Computed values

[r2SCAN with HSE06 band edges] monoclinic TbHo3S6 (P21/m), V_S, 2e position (0.11, 0.25, 0.96), grown under conditions most conducive to this defect (remark: further charges may be stable): formation energy with Fermi level at valence band top (charge +2) = -1.93 eV, formation energy with Fermi level at valence band top (charge +1) = -0.18 eV, formation energy with Fermi level at valence band top (charge 0) = 1.68 eV
[r2SCAN with HSE06 band edges] monoclinic LaBiO4 (C2/c), Sn_Bi, Δμ from equilibrium with the host's decomposition products (remark: further charges may be stable): formation energy with Fermi level at valence band top (charge +3) = -1.37 eV, formation energy with Fermi level at valence band top (charge +1) = 0.67 eV, formation energy with Fermi level at valence band top (charge 0) = 1.63 eV, formation energy with Fermi level at valence band top (charge -1) = 2.79 eV
[r2SCAN with HSE06 band edges] tetragonal AgMg2GaS4 (I-42m), F_S, defect formation energy minimized over growth conditions: formation energy with Fermi level at valence band top (charge +1) = 0.07 eV, formation energy with Fermi level at valence band top (charge 0) = 2.28 eV, formation energy with Fermi level at valence band top (charge -1) = 4.27 eV
[r2SCAN with HSE06 band edges] α-BaZn2As2 (Pnma), As_i, defect formation energy minimized over growth conditions: formation energy with Fermi level at valence band top (charge +1) = 2.19 eV, formation energy with Fermi level at valence band top (charge 0) = 2.67 eV, formation energy with Fermi level at valence band top (charge -1) = 2.74 eV
[r2SCAN with HSE06 band edges] triclinic Ca2TiSnSi2O10 (P-1), Sb_Sn, defect formation energy minimized over growth conditions: formation energy with Fermi level at valence band top (charge +1) = -3.39 eV, formation energy with Fermi level at valence band top (charge -1) = 5.44 eV
[r2SCAN with HSE06 band edges] triclinic CaGe2O5, Ge_i, defect formation energy minimized over growth conditions (remark: further charges may be stable): formation energy with Fermi level at valence band top (charge +4) = -5.97 eV, formation energy with Fermi level at valence band top (charge +3) = -3.25 eV, formation energy with Fermi level at valence band top (charge +1) = 2.45 eV, formation energy with Fermi level at valence band top (charge 0) = 5.92 eV
[r2SCAN with HSE06 band edges] cubic Li2PtH6 (Fm-3m), Pt_i, Δμ from equilibrium with the host's decomposition products (remark: further charges may be stable): formation energy with Fermi level at valence band top (charge +4) = -5.69 eV, formation energy with Fermi level at valence band top (charge +3) = -4.28 eV, formation energy with Fermi level at valence band top (charge +2) = -2.71 eV, formation energy with Fermi level at valence band top (charge +1) = -0.84 eV, formation energy with Fermi level at valence band top (charge 0) = 1.67 eV, formation energy with Fermi level at valence band top (charge -1) = 5.33 eV
[r2SCAN with HSE06 band edges] powellite (CaMoO4), Ca_Mo, defect formation energy minimized over growth conditions: formation energy with Fermi level at valence band top (charge +1) = 3.65 eV, formation energy with Fermi level at valence band top (charge 0) = 5.58 eV, formation energy with Fermi level at valence band top (charge -1) = 7.57 eV
[r2SCAN with HSE06 band edges] cubic ordered Ge0.125Si0.875 (P-43m), V_Ge, defect formation energy minimized over growth conditions: formation energy with Fermi level at valence band top (charge +2) = 4.32 eV, formation energy with Fermi level at valence band top (charge +1) = 4.13 eV, formation energy with Fermi level at valence band top (charge 0) = 4.23 eV, formation energy with Fermi level at valence band top (charge -1) = 4.98 eV, formation energy with Fermi level at valence band top (charge -2) = 6.03 eV, formation energy with Fermi level at valence band top (charge -3) = 7.86 eV
[r2SCAN with HSE06 band edges] tetragonal AgCuAl2S4 (I-42m), Cu_Ag, defect formation energy minimized over growth conditions: formation energy with Fermi level at valence band top (charge 0) = -0.09 eV, formation energy with Fermi level at valence band top (charge -1) = 3.22 eV, formation energy with Fermi level at valence band top (charge -2) = 5.99 eV
[r2SCAN with HSE06 band edges] triclinic Pr5Si2O8(SeO3)3F (P-1), V_Pr, most favourable growth environment for this defect, position 2i, (x, y, z) = (0.35, 0.47, 0.26) (remark: further charges may be stable): formation energy with Fermi level at valence band top (charge +3) = 4.11 eV, formation energy with Fermi level at valence band top (charge +2) = 4.41 eV, formation energy with Fermi level at valence band top (charge +1) = 4.54 eV, formation energy with Fermi level at valence band top (charge -1) = 6.42 eV, formation energy with Fermi level at valence band top (charge -2) = 7.89 eV, formation energy with Fermi level at valence band top (charge -3) = 10.12 eV
[r2SCAN with HSE06 band edges] monoclinic Ba8In8O19 (Cm), V_In, 2a site (0.75, 0, 0.33), most favorable growth conditions for the defect (remark: further charges may be stable): formation energy with Fermi level at valence band top (charge +1) = 3.64 eV, formation energy with Fermi level at valence band top (charge 0) = 4.32 eV, formation energy with Fermi level at valence band top (charge -1) = 5.26 eV, formation energy with Fermi level at valence band top (charge -2) = 6.94 eV, formation energy with Fermi level at valence band top (charge -3) = 8.99 eV
[r2SCAN with HSE06 band edges] orthorhombic Ca5Al2P6 (Pbam), O_P, Wyckoff site 4h, x = 0.16, y = 0.1, z = 0.5, growth conditions giving the lowest defect formation energy: formation energy with Fermi level at valence band top (charge +1) = 1.21 eV, formation energy with Fermi level at valence band top (charge -1) = 2.89 eV
[r2SCAN with HSE06 band edges] orthorhombic AgCu2PS4 (Pmn21), Ag_i, defect formation energy minimized over growth conditions: formation energy with Fermi level at valence band top (charge +1) = 0.56 eV, formation energy with Fermi level at valence band top (charge 0) = 2.60 eV, formation energy with Fermi level at valence band top (charge -1) = 4.20 eV
[r2SCAN+rVV10 with HSE06 band edges] cubic ordered CdTe0.25Se0.75 (P-43m), V_Te, defect formation energy minimized over growth conditions: formation energy with Fermi level at valence band top (charge +2) = -0.02 eV, formation energy with Fermi level at valence band top (charge +1) = 1.21 eV, formation energy with Fermi level at valence band top (charge 0) = 1.46 eV, formation energy with Fermi level at valence band top (charge -1) = 3.30 eV, formation energy with Fermi level at valence band top (charge -2) = 5.26 eV
[r2SCAN with HSE06 band edges] tetragonal SrMg3TiN4 (I41/a), Al_Mg, Wyckoff position 16f (0.02, 0.41, 0.06), at the chemical potential limit most favorable to the defect: formation energy with Fermi level at valence band top (charge +1) = -2.13 eV, formation energy with Fermi level at valence band top (charge 0) = 1.05 eV, formation energy with Fermi level at valence band top (charge -1) = 4.55 eV
[r2SCAN with HSE06 band edges] cubic ordered In0.25Al0.75As (P-43m), As_i, defect formation energy minimized over growth conditions (remark: further charges may be stable): formation energy with Fermi level at valence band top (charge +3) = 2.40 eV, formation energy with Fermi level at valence band top (charge +2) = 2.63 eV, formation energy with Fermi level at valence band top (charge +1) = 2.07 eV, formation energy with Fermi level at valence band top (charge 0) = 3.32 eV, formation energy with Fermi level at valence band top (charge -1) = 4.53 eV
[r2SCAN with HSE06 band edges] InAlN2 (I-42d), Mg on Al's site, in equilibrium with the phases into which the crystal would decompose: formation energy with Fermi level at valence band top (charge +2) = 1.92 eV, formation energy with Fermi level at valence band top (charge 0) = 1.99 eV, formation energy with Fermi level at valence band top (charge -1) = 2.66 eV
[r2SCAN with HSE06 band edges] sulvanite Cu3VS4 (P-43m), vanadium-on-Cu antisite defect, defect formation energy minimized over growth conditions: formation energy with Fermi level at valence band top (charge +2) = 1.28 eV, formation energy with Fermi level at valence band top (charge +1) = 0.59 eV, formation energy with Fermi level at valence band top (charge 0) = 1.45 eV, formation energy with Fermi level at valence band top (charge -1) = 3.17 eV
[r2SCAN with HSE06 band edges] KLi4NbO5 (P-1), F on O's site, site 2i at 0.47 0.16 0.78, in the growth that favours it most (remark: further charges may be stable): formation energy with Fermi level at valence band top (charge +1) = -2.81 eV, formation energy with Fermi level at valence band top (charge 0) = 1.51 eV
[r2SCAN with HSE06 band edges] Rb2ZnH4 (Pnma), H vacancy, site 4c at 0.46 0.25 0.59, in equilibrium with the phases into which the crystal would decompose: formation energy with Fermi level at valence band top (charge +1) = -2.19 eV, formation energy with Fermi level at valence band top (charge 0) = 0.76 eV, formation energy with Fermi level at valence band top (charge -1) = 4.92 eV
[r2SCAN with HSE06 band edges] tetragonal ZnCN2 (I-42d), P_N, Δμ from equilibrium with the host's decomposition products (remark: further charges may be stable): formation energy with Fermi level at valence band top (charge +1) = 2.78 eV, formation energy with Fermi level at valence band top (charge 0) = 3.80 eV
[r2SCAN+rVV10 with HSE06 band edges] HgCd2Te2Se (Cmc21), N on Se's site, in the growth that favours it most: formation energy with Fermi level at valence band top (charge 0) = 4.00 eV, formation energy with Fermi level at valence band top (charge -1) = 4.02 eV
[r2SCAN with HSE06 band edges] chalcopyrite ZnGeAs2, As_i, defect formation energy minimized over growth conditions: formation energy with Fermi level at valence band top (charge +3) = 3.29 eV, formation energy with Fermi level at valence band top (charge +2) = 3.00 eV, formation energy with Fermi level at valence band top (charge +1) = 2.71 eV, formation energy with Fermi level at valence band top (charge 0) = 3.21 eV, formation energy with Fermi level at valence band top (charge -1) = 3.90 eV, formation energy with Fermi level at valence band top (charge -2) = 5.85 eV
[r2SCAN with HSE06 band edges] orthorhombic Li3BS3 (Pnma), Mg_Li, 4c position, (x, y, z) = (0.0, 0.25, 0.05), growth chemical potentials minimizing the defect's E_form (remark: further charges may be stable): formation energy with Fermi level at valence band top (charge +1) = -1.09 eV
[r2SCAN+rVV10 with HSE06 band edges] monoclinic C2H4K2N2O5 (P21/c), V_H, Wyckoff position 4e at (0.41, 0.15, 1.01), chemical potentials fixed by the host's decomposition products: formation energy with Fermi level at valence band top (charge 0) = 1.66 eV, formation energy with Fermi level at valence band top (charge -1) = 4.01 eV
[r2SCAN with HSE06 band edges] CuAu-ordered InGaP2 (P-4m2), Si on Ga's site, in the growth that favours it most: formation energy with Fermi level at valence band top (charge +1) = -0.70 eV, formation energy with Fermi level at valence band top (charge 0) = 1.04 eV
[r2SCAN with HSE06 band edges] skutterudite Co2Ge3S3 (R-3), O_S, Wyckoff position 18f (0.05, 0.45, 0.1), at the chemical potential limit most favorable to the defect (remark: further charges may be stable): formation energy with Fermi level at valence band top (charge +1) = 1.82 eV, formation energy with Fermi level at valence band top (charge 0) = 1.43 eV, formation energy with Fermi level at valence band top (charge -2) = 3.88 eV
[r2SCAN with HSE06 band edges] monoclinic Ba4Ga2O7 (P21/c), Ga_i, defect formation energy minimized over growth conditions: formation energy with Fermi level at valence band top (charge +3) = -5.79 eV, formation energy with Fermi level at valence band top (charge 0) = 3.78 eV, formation energy with Fermi level at valence band top (charge -1) = 7.25 eV, formation energy with Fermi level at valence band top (charge -2) = 11.25 eV
[r2SCAN+rVV10 with HSE06 band edges] monoclinic ordered ZnTe0.5Se0.5 (Cm), H_i, defect formation energy minimized over growth conditions: formation energy with Fermi level at valence band top (charge +1) = 1.23 eV, formation energy with Fermi level at valence band top (charge 0) = 2.72 eV, formation energy with Fermi level at valence band top (charge -1) = 3.35 eV
[r2SCAN with HSE06 band edges] A-La2O3, H_i, defect formation energy minimized over growth conditions (remark: further charges may be stable): formation energy with Fermi level at valence band top (charge +1) = -1.73 eV, formation energy with Fermi level at valence band top (charge -1) = 4.70 eV
[r2SCAN with HSE06 band edges] tetragonal Mg3BN3 (P4/mmm), S_N, 1c position, (x, y, z) = (0.5, 0.5, 0), growth chemical potentials minimizing the defect's E_form (remark: further charges may be stable): formation energy with Fermi level at valence band top (charge +1) = 0.21 eV